Simulation summary

According to DFT (PBE), rubidium perchlorate (RbClO4) (F-43m) has a volume of the unit cell of 551.0 Å³, a number of formula units Z of 4 and a volume per atom of 22.96 Å³.
According to DFT (PBEsol), Li3RbS2 (C2/m) has a unit-cell volume (24 atoms) of 482.3 Å³ and a volume per atom of 20.10 Å³.
At the r2SCAN meta-GGA level, Al4N3P (R3m) shows a unit-cell volume (hexagonal axes) of 297.4 Å³ and a number of atoms in the cell of 24.
According to r2SCAN meta-GGA, Zn3Cu4 (Immm) has a cell volume (14 atoms) of 172.2 Å³ and a volume per atom of 12.30 Å³.
At the DFT (PBE) level, AlAuSb4O12 (P2/m) shows a cell volume (18 atoms) of 224.1 Å³.
At the r2SCAN meta-GGA level, zinc tin diphosphide (ZnSnP2) (P-4m2) shows a volume of the conventional unit cell of 90.21 Å³, a number of formula units Z of 1 and a volume per atom of 22.55 Å³.
At the PET-OMat-S+D3(BJ) (machine-learned potential) level, Sm2OS2 (P2_1/c) shows a volume of the conventional unit cell (Z = 4) of 404.1 Å³.
According to DFT (PBEsol), Sc3S (Cmcm) has a unit cell volume of 308.2 Å³ and a number of atoms in the cell of 16.
According to PET-MAD-S 1.6 (machine-learned potential), CuIrNb2Ti2 (P4/mmm) has a volume of the conventional unit cell (6 atoms) of 95.21 Å³.
According to HSE06 hybrid DFT, layered lithium chromite (R-3m) has a cell volume (hexagonal axes, Z = 3) of 104.0 Å³ and a volume per atom of 8.670 Å³.
At the r2SCAN meta-GGA level, Mo4Gd4O11 (Pbam) shows a unit cell volume of 985.0 Å³ and a number of atoms in the cell of 76.
At the r2SCAN meta-GGA level, Cr2Zr2SnO12 (Pbcn) shows a conventional cell volume of 1183 Å³, a number of atoms in the cell of 68 and a volume per atom of 17.40 Å³.
According to Stillinger-Weber (force field), Zn5Se4Te (I-4m2) has a volume of the conventional unit cell of 479.7 Å³ and a number of atoms in the cell of 20.
At the DFT (PBEsol) level, Si2C3 (I-4m2) shows a unit-cell volume of 188.1 Å³ and a number of formula units Z of 4.
According to SevenNet-l3i5 (machine-learned potential), PbY2CdO6 (R3) has a volume of the unit cell (hexagonal axes, Z = 3) of 446.8 Å³ and a volume per atom of 14.89 Å³.
At the r2SCAN meta-GGA level, WK3N3 (C2/m) shows a cell volume (Z = 4) of 569.0 Å³.